Calculated properties

Q: What does r2SCAN give for trigonal Li2 Mo2 N4 Zn1 [P-3m1]?
A: The mass density is 6.52 g cm⁻³ and the cohesive energy is 4.51 eV atom⁻¹.

Q: What does r2SCAN give for tetragonal Li4 O4 Si1 [I-42m]?
A: The net magnetic moment μ is 0.00 μ_B/atom.